Mg8PdSi2 (space group C2/m) by DFT-r2SCAN => absorption of a small sphere in water (400 to 700 nm) 10 μm²/μm³, absorption of a small sphere in water (700 to 1350 nm) 3.8 μm²/μm³